Computed values

| Formula | Space group | Case | Functional | Site-averaged isomer shift δ_IS (rel. to InSb) [mm/s] |
|---|---|---|---|---|
| orthorhombic nickel palladium antimonide NiPd3Sb2 | Cmc2_1 | 121Sb Mössbauer resonance | DFT-r2SCAN | 1.39 |
| rhombohedral Sb4Te3 | R-3m | 121Sb Mössbauer resonance | r²SCAN+rVV10 | -4.40 |
| β-LaNiSb3 | - | 121Sb Mössbauer resonance | DFT-r2SCAN | -0.58 |
| tetragonal palladium copper antimonide Pd4CuSb2 | P4/mmm | 121Sb Mössbauer resonance | DFT-r2SCAN | 1.96 |
| tetragonal titanium aluminum antimonide Ti2AlSb3 | P-4m2 | 121Sb Mössbauer resonance | DFT-r2SCAN | 0.52 |